DFT results

| Compound | Space group | Method | Remark | Result |
|---|---|---|---|---|
| 3R-WS₂ | R3m, rhombohedral | rev-vdW-DF2 | - | unit cell volume (hexagonal axes) 161.7 Å³; number of atoms in the cell 9 |
| pyrochlore Cd₂Ta₂O₇ | - | PET-OMAD-S+D3(BJ) (machine-learned potential) | - | cell volume (Z = 8) 1100 Å³ |
| chalcopyrite CuBS₂ | - | PET-OMAD-S (machine-learned potential) | - | cell volume V (Z = 4) 220.1 Å³; volume per atom 13.75 Å³ |
| Ag₂Al₂Se₂TeS | P1, triclinic | mBEEF | - | unit cell volume 203.0 Å³; number of formula units Z 1; volume per atom 25.38 Å³ |
| Cs₂Hg₆S₇ | P4₂nm, tetragonal | GGA-PBEsol | - | volume of the unit cell (Z = 2) 810.3 Å³; volume per atom 27.01 Å³ |
| ZrSiO₄ | P3̄m1, trigonal | GGA-PBE | doubtful | cell volume V (Z = 2) 275.5 Å³; volume per atom 22.96 Å³ |
| Ni4AuCuSn2 | Amm2 | SevenNet-l3i5 (machine-learned potential) | - | unit cell volume 227.7 Å³; number of formula units Z 2 |
| CoAg₃Ti₂Al₂ | C222, orthorhombic | MACE-MPA-0 (machine-learned potential) | - | unit cell volume (Z = 2) 251.1 Å³ |
| K₂MgSnTe₄ | I4̄2m, tetragonal | r2SCAN+rVV10 | - | cell volume V (16 atoms) 539.5 Å³ |
| SrInAsO | R3m | r²SCAN | - | unit cell volume (hexagonal axes) 282.2 Å³; number of formula units Z 3 |
| UPt2 | Cmcm | r²SCAN | - | volume of the unit cell 236.0 Å³; number of atoms in the cell 12; volume per atom 19.67 Å³ |
| rock-salt ScP | Fm-3m | GGA-PBEsol | - | unit cell volume (Z = 4) 144.8 Å³ |